Calculated properties

With r2SCAN+rVV10, we obtain for AlTeBr in P63mc a net moment of 0.00 μB per atom. With r2SCAN+rVV10, we obtain for scheelite-type lutetium vanadate a net moment of 0.00 μB per atom. Calculations on LuTl2 in I4/mmm, tetragonal with r²SCAN yield a net moment of 0.12 μB per atom. Calculations on GdTaN2 in P63/mmc, hexagonal with GGA-PBE yield a net moment of 0.00 μB per atom. With r²SCAN, we obtain for rubidium hydroxide in Cmc21, orthorhombic a net moment of 0.00 μB per atom. With HSE, we obtain for SrMg2F6 in Fm-3m, cubic a net moment of 0.00 μB per atom. With r2SCAN+rVV10, we obtain for AgAuF6 in P42/mcm a net moment of 0.00 μB per atom. With r²SCAN, we obtain for YZr2TaO8 in Fmm2 a net moment of 0.00 μB per atom. Calculations on KBa2Si2Cl in Cmmm with GGA-PBEsol yield a net moment of 0.00 μB per atom. Calculations on MgNiCo2O4 in C2/m, monoclinic with r2SCAN+U yield a net moment of 0.50 μB per atom. With r²SCAN, we obtain for CaZrF6 in P21/m a net moment of 0.00 μB per atom. Calculations on BaNi5P3 in Cmcm with r²SCAN yield a net moment of 0.00 μB per atom. With r²SCAN, we obtain for Mn4Fe2BeSi2 in Amm2 a net moment of 1.92 μB per atom. Calculations on BeV2O6 in C2/c, monoclinic with r2SCAN+rVV10 yield a net moment of 0.00 μB per atom. With r²SCAN, we obtain for ZnCrS2 in Pm, monoclinic (remark: the magnetic order is undecided) a net moment of 1.00 μB per atom. With r²SCAN, we obtain for NaOsO3 in P-1, triclinic a net moment of 0.00 μB per atom.